With r2SCAN+rVV10, we obtain for P42/mnm MgTa2O6(101) on P2/c ScTaO4(010) an ideal work of separation of 1.48 J/m2, a shortest interfacial contact distance of 1.97 Å and an interface dipole of -0.103 eV.

With r2SCAN+rVV10, we obtain for Ni3S2 (10-11) (R32)/HfTe2 (0001) (P-3m1) an ideal work of separation of 0.495 J/m2, a shortest interfacial contact distance of 2.63 Å and a Φ(Ni3S2) − Φ(HfTe2) of -0.176 eV.

With r2SCAN+rVV10, we obtain for SiTe2 (0001) (P-3m1)/ZnS (111)A (F-43m) (remark: this method failed a lab check: work of separation) an ideal work of separation of 0.388 J/m2.

With r2SCAN+rVV10, we obtain for TiAl (101) (P4/mmm)/ZnGeO3 (0001) (R-3) (remark: this method failed a lab check: work of separation) an ideal work of separation of 1.46 J/m2.